DFT results

According to HSE06+SOC, holes in the valence band of RuNiTi2Sb2 (space group No. 122) has a S at carrier concentration 1e+18 cm⁻³ and T = 300 K of 542 uV/K, a S at carrier concentration 1e+19 cm⁻³ and T = 300 K of 351 uV/K, a S at carrier concentration 1e+20 cm⁻³ and T = 300 K of 191 uV/K and a S at carrier concentration 1e+21 cm⁻³ and T = 300 K of 76 uV/K.